## InAlAsBi in Pmm2
RPBE results
cell volume V (4 atoms): 127.9 Å³
volume per atom: 31.96 Å³

## trigonal CsHg$_2$Cl$_5$ in P31m
r2SCAN+rVV10 results
cell volume V: 243.4 Å³
number of atoms in the cell: 8
volume per atom: 30.43 Å³

## 1T-HfS$_2$ in P$\bar{3}$m1
optB88-vdW results
cell volume V: 66.47 Å³
number of atoms in the cell: 3

## trigonal Ge$_2$Sb$_2$TeSe$_4$ in P$\bar{3}$m1
HSE06+D3 results
cell volume V: 219.5 Å³
number of formula units Z: 1

## trigonal Al$_3$B$_5$Sb$_8$ in P3m1
r2SCAN+D3(BJ) results
cell volume V: 336.4 Å³
number of atoms in the cell: 16

## Ca3SiS in Imma
DFT-PBEsol results
cell volume V: 550.0 Å³
number of atoms in the cell: 20

## monoclinic SnSi$_5$Ge$_6$ in Pm
DFT-r2SCAN results
cell volume V (Z = 1): 268.8 Å³

## BeGeAs2 in I-42d
DFT-HSE06 results
cell volume V (16 atoms): 315.5 Å³
volume per atom: 19.72 Å³

## monoclinic MgY$_2$Te$_4$ in C2/m
PET-OMat-S (machine-learned potential) results
cell volume V (14 atoms): 458.9 Å³
volume per atom: 32.78 Å³

## tetragonal Ni$_3$AgIn$_2$ in I4mm
DFT-PBEsol results
cell volume V (Z = 2): 185.9 Å³

## rhombohedral Li$_4$MgSeS$_2$ in R3m
DFT-HSE06 results
cell volume V (hexagonal axes): 395.3 Å³
number of atoms in the cell: 24
volume per atom: 16.47 Å³

## Ca2Au2SeTeF2 in P4mm
vdW-DF results
cell volume V (8 atoms): 170.0 Å³
volume per atom: 21.25 Å³

## tetragonal ZrVC$_2$ in P4/mmm
DFT-PBE results
cell volume V (4 atoms): 44.48 Å³

## monoclinic Ge$_5$C$_3$ in Cm
GFN1-xTB (tight binding) results
cell volume V: 247.5 Å³
number of atoms in the cell: 16

## RbBiGeS4 in P21/c
vdW-DF3-opt2 results
cell volume V (28 atoms): 749.6 Å³

## orthorhombic CrMn$_3$Ni$_2$ in Amm2
WC results
cell volume V: 126.5 Å³
number of formula units Z: 2

## rhombohedral CdHg$_4$Se$_2$Te$_3$ in R3m
DFT (LDA) results
cell volume V (hexagonal axes): 944.3 Å³
number of formula units Z: 3

## CuAu-ordered Al$_{0.5}$Ga$_{0.5}$As
DFT (LDA) results
cell volume V: 89.09 Å³
number of atoms in the cell: 4

## FrAmSe2 in R-3m
r2SCAN+rVV10 results
cell volume V (hexagonal axes): 413.6 Å³
number of formula units Z: 3

## LaGaO3 in Pm-3m
MACE-MPA-0+D3(BJ) (machine-learned potential) results
cell volume V: 58.76 Å³
number of atoms in the cell: 5
volume per atom: 11.75 Å³

## bcc Fe in Im-3m
SevenNet-l3i5 (machine-learned potential) results
cell volume V (2 atoms): 22.97 Å³

## V5Zn2Al in I4/mmm
DFT-r2SCAN results
cell volume V: 216.0 Å³
number of atoms in the cell: 16
volume per atom: 13.50 Å³

## cubic CsGeCl$_3$ in Pm$\bar{3}$m
DFT-r2SCAN results
cell volume V: 146.1 Å³
number of formula units Z: 1
volume per atom: 29.21 Å³

## Ca2PAt in R-3m
PET-MAD-S 1.6+D3(BJ) (machine-learned potential) results
cell volume V (hexagonal axes): 365.3 Å³
number of formula units Z: 3

## rocksalt AgCl in Fm$\bar{3}$m
PET-MAD-S 1.6 (machine-learned potential) results
cell volume V: 171.6 Å³
number of formula units Z: 4
volume per atom: 21.45 Å³

## tetragonal Sr$_2$AgSbO$_6$ in I4/m
LAK results
cell volume V (Z = 2): 276.1 Å³

## monoclinic LiAsO$_2$ in C2/c
DFT-r2SCAN results
cell volume V: 423.4 Å³
number of formula units Z: 8

## rhombohedral AgAu$_3$In$_4$O$_8$ in R$\bar{3}$m
DFT-PBEsol results
cell volume V (hexagonal axes, 48 atoms): 702.2 Å³

## trigonal KNpSnCl$_6$ in P$\bar{3}$1c
r2SCAN+U results
cell volume V (18 atoms): 609.1 Å³

## TiTa2O6 in P42/mnm
DFT-r2SCAN results
cell volume V (18 atoms): 208.4 Å³

## rhombohedral Sr$_6$AgPt in R$\bar{3}$
DFT-PBEsol results
cell volume V (hexagonal axes): 1029 Å³
number of formula units Z: 3

## orthorhombic ScBa$_2$TaO$_6$ in Pmm2
PW91 results
cell volume V (Z = 1): 143.2 Å³
volume per atom: 14.32 Å³